Q: What does r2SCAN give for Y2Ni2Si3 (Cmcm)?
A: The EFG tensor eigenvalue Vzz for Ni is -2.70 ×10²¹ V/m², the electric field gradient asymmetry η at the nickel nucleus is 0.38, the size of the Ni NMR quadrupolar coupling CQ is 10.6 MHz and the highest Ni NQR frequency is 5.42 MHz.

Task: estimate the r2SCAN result for FrCu3TiS4 (P21/m).
Answer: EFG tensor eigenvalue Vzz for Fr 4.71 ×10²¹ V/m², electric field gradient asymmetry η at the francium nucleus 0.11, EFG tensor eigenvalue Vzz for Ti -1.73 ×10²¹ V/m², electric field gradient asymmetry η at the titanium nucleus 0.17, size of the Ti NMR quadrupolar coupling CQ 10.3 MHz and highest Ti NQR frequency 2.20 MHz

Q: What does r2SCAN give for Ba3CaPt2O9 (P-3m1)?
A: The EFG tensor eigenvalue Vzz for Ca is -0.37 ×10²¹ V/m², the electric field gradient asymmetry η at the calcium nucleus is 0.00, the size of the Ca NMR quadrupolar coupling CQ is 0.360 MHz and the highest Ca NQR frequency is 0.077 MHz.

Task: estimate the r2SCAN result for Mg4AgAu (C2/m).
Answer: EFG tensor eigenvalue Vzz for Ag -2.11 ×10²¹ V/m² and electric field gradient asymmetry η at the silver nucleus 0.36

Task: estimate the r2SCAN result for SnV2O7 (Pa-3).
Answer: EFG tensor eigenvalue Vzz for Sn -0.39 ×10²¹ V/m², electric field gradient asymmetry η at the tin nucleus 0.00, EFG tensor eigenvalue Vzz for V 2.64 ×10²¹ V/m², electric field gradient asymmetry η at the vanadium nucleus 0.00, size of the V NMR quadrupolar coupling CQ 3.32 MHz and highest V NQR frequency 0.712 MHz

Q: What does r2SCAN give for BaPd4Ge4 (I4/m)?
A: The EFG tensor eigenvalue Vzz for Ba is 14.3 ×10²¹ V/m², the electric field gradient asymmetry η at the barium nucleus is 0.00, the size of the Ba NMR quadrupolar coupling CQ is 81.7 MHz, the highest Ba NQR frequency is 40.8 MHz, the EFG tensor eigenvalue Vzz for Pd is -4.12 ×10²¹ V/m² and the electric field gradient asymmetry η at the palladium nucleus is 0.37.

Task: estimate the r²SCAN+rVV10 result for Al(SH)Se (Cm).
Answer: EFG tensor eigenvalue Vzz for Al -2.73 ×10²¹ V/m², electric field gradient asymmetry η at the aluminum nucleus 0.17, size of the Al NMR quadrupolar coupling CQ 9.69 MHz, highest Al NQR frequency 2.89 MHz, EFG tensor eigenvalue Vzz for H 2.04 ×10²¹ V/m² and electric field gradient asymmetry η at the hydrogen nucleus 0.09

Q: What does r²SCAN+rVV10 give for Cs6HBr5 (C2/m)?
A: The EFG tensor eigenvalue Vzz for H is 0.00 ×10²¹ V/m².